Calculations on TcNbBaNaO6 in F-43m, #216 with r2SCAN meta-GGA yield a density of 5.83 g/cm³ and a cohesive energy of 5.85 eV/atom.
Calculations on Na4H3Cl in Pm-3m, #221 with DFT (PBE) yield a mean electronic relative permittivity of 2.922, a long-wavelength refractive index (mean over directions) of 1.710 and a birefringence (extraordinary less ordinary index) of 0.000.
Calculations on O3-lithium cobalt oxide with r2SCAN meta-GGA yield a hole mass (harmonic mean over directions) of 3.677 m_e.
With DFT (PBEsol), we obtain for the (100) surface plane of Ga3PAs2 in Imm2, #44 (5.9 Å film) a mean distance to the nearest neighbour of 2.379 Å, a distance between the film's outermost nuclei of 4.476 Å and a shortest distance between two atoms of 2.324 Å.
With r2SCAN meta-GGA, we obtain for Sc5Pt2 in C2/c a net magnetic moment of 0.00 μB per atom.
With r2SCAN+rVV10, we obtain for NbVO3(OH) in Cc a density of 5.00 g/cm³ and a cohesive energy of 6.05 eV/atom.
Calculations on MgAgSb in F-43m with DFT-LDA yield a density of states within about 0.2 eV of the Fermi level of 0.158 states/eV per atom and a mean Fermi velocity of 7.249 10⁵ m/s.
Calculations on Co2YKO5 in P2/c, #13 with r2SCAN+U yield a density of 4.34 g/cm³ and an energy above competing phases of 45 meV/atom.